MoMnIrGe (F-43m), uniaxial [001] strain of -1% by LDA -> orbital magnetic moment of the most magnetic element 0.068 Bohr magnetons, E_strain 0.893 meV atom⁻¹, uniaxial stress (tension positive) -2.154 GPa
Fe5Al3 (Im-3m), -1% biaxial strain parallel to (001) by r2SCAN (remark: doubtful) -> orbital magnetic moment of the most magnetic element 0.066 Bohr magnetons, E_strain -4.045 meV atom⁻¹, mean in-plane stress (negative in compression) 4.574 GPa